DFT results

monoclinic Rb3Co2F9 (C2, No. 5)
functional: r2SCAN+U
Néel temperature TN: 73 K
magnetic transition temperature (MFA): 190 K
Curie–Weiss temperature: -202 K
width of the magnon spectrum: 24 meV
maximum spin-wave velocity: 8.8 km/s
lowest magnon velocity: 1.3 km/s

rhombohedral SrPd4O8 (R-3m, No. 166)
functional: r²SCAN
Néel temperature TN: 14 K
magnetic transition temperature (MFA): 35 K
Curie–Weiss temperature: -77 K

orthorhombic YFeAl4 (Pmma, No. 51)
functional: r²SCAN
remark: The state that began with all its spins parallel has moments of quite other sizes, and lies 33 meV per spin above this order in r2SCAN, which is far less than in the model. So its spins don't follow the model, and none of these values can be relied on
Néel temperature TN: 378 K
magnetic transition temperature (MFA): 470 K
width of the magnon spectrum: 348 meV
maximum spin-wave velocity: 130 km/s
lowest magnon velocity: 91 km/s

orthorhombic NiPd3O6 (Cmmm, No. 65)
functional: r2SCAN+U
Néel temperature TN: 25 K
magnetic transition temperature (MFA): 38 K
Curie–Weiss temperature: -32 K
width of the magnon spectrum: 11 meV
maximum spin-wave velocity: 4.6 km/s
lowest magnon velocity: 3.3 km/s